DFT results

1. VMgSi2O6 (C2/c): r2SCAN+U elastic stiffness constant C46 -6.2 GPa
2. Zr3NiIrCuAl3 (P-6): r2SCAN elastic stiffness constant C11 243 GPa, elastic stiffness constant C12 76.1 GPa, elastic stiffness constant C13 130 GPa, elastic stiffness constant C33 188 GPa, elastic stiffness constant C44 105 GPa
3. Li2Sn(OH)6 (P21/c): r2SCAN elastic stiffness constant C11 99.3 GPa, elastic stiffness constant C12 20.6 GPa, elastic stiffness constant C13 33.3 GPa, elastic stiffness constant C22 68.3 GPa, elastic stiffness constant C23 34.7 GPa, elastic stiffness constant C33 80.4 GPa
4. V5Ge3 (I4/mcm): r2SCAN elastic stiffness constant C11 330 GPa, elastic stiffness constant C12 59.5 GPa, elastic stiffness constant C13 51.7 GPa, elastic stiffness constant C33 307 GPa, elastic stiffness constant C44 94.7 GPa, elastic stiffness constant C66 117 GPa
5. monoclinic Mo2ZrO8 (C2/c): r2SCAN elastic stiffness constant C46 23.2 GPa
6. Sr2ZnInO5 (Cmc21): r2SCAN elastic stiffness constant C11 217 GPa, elastic stiffness constant C12 91.5 GPa, elastic stiffness constant C13 71.0 GPa, elastic stiffness constant C22 206 GPa, elastic stiffness constant C23 82.9 GPa, elastic stiffness constant C33 154 GPa
7. La5Ni4 (C2/m): r2SCAN elastic stiffness constant C46 1.6 GPa
8. BiLa4AsS2 (P2/m): r2SCAN+rVV10 elastic stiffness constant C44 58.2 GPa, elastic stiffness constant C55 57.6 GPa, elastic stiffness constant C66 43.3 GPa, elastic stiffness constant C15 -24.8 GPa, elastic stiffness constant C25 22.3 GPa, elastic stiffness constant C35 0.7 GPa